Calculated properties

Task: estimate the r²SCAN result for ZnLa$_{2}$O$_{4}$ (Pnma).
Answer: minimum matching area on Si(111) within 2% lattice mismatch 128 Å² and misfit strain for the best simple lattice match to Si(111) 14.1 %